* rhombohedral InCdPSe [No. 160]: r²SCAN+rVV10 mean atomic volume V_at (T = 300 K) 26.95 Å³/atom, ρ(300 K) 5.19 g cm⁻³, static bulk modulus B_0 62 GPa, K(T = 0 K) 61 GPa